ZnGeTe2 (No. 160) by r²SCAN+rVV10 -> unit cell volume (hexagonal axes, Z = 3) 344.6 Å³
RbGd2MnO5 (No. 127) by PBE -> volume of the conventional unit cell (18 atoms) 256.3 Å³
Cs2Na3LiAsP (No. 6) by r²SCAN -> volume of the unit cell (8 atoms) 250.7 Å³
Rh2Pd (I4/mmm) by PET-MAD-S 1.6 (machine-learned potential) -> volume of the unit cell (6 atoms) 85.00 Å³, volume per atom 14.17 Å³
LiMnO2 (No. 13) by r²SCANh -> unit cell volume (8 atoms) 72.65 Å³
Ti4C2GeZn (No. 187) by SevenNet-l3i5 (machine-learned potential) -> unit cell volume (Z = 1) 108.8 Å³, volume per atom 13.60 Å³
Cr3AgN (No. 115) by PBE -> volume of the unit cell 63.01 Å³, number of atoms in the cell 5
Co4SnP8 (I41/a) by PBE -> unit cell volume 799.2 Å³, number of atoms in the cell 52
MgCdTe2 (No. 160) by PBE+D3(BJ) -> unit cell volume (hexagonal axes) 402.3 Å³, number of formula units Z 3
Ba4MgZnBi4 (No. 23) by HSE06 -> unit cell volume 774.9 Å³, number of atoms in the cell 20
Ba3In2O5Cl2 (I4/mmm) by r²SCAN+rVV10 -> unit-cell volume (Z = 2) 447.4 Å³
B1 MgO by PBEsol -> conventional cell volume 74.60 Å³, number of formula units Z 4, volume per atom 9.325 Å³